Simulation summary

HgK2Cs2Sb2 (space group R-3m) by r²SCAN -> unit cell volume (hexagonal axes, Z = 3) 1060 Å³, volume per atom 50.49 Å³
Al5Ir3Co2 (space group C2/m) by GGA-PBEsol -> unit cell volume (20 atoms) 252.7 Å³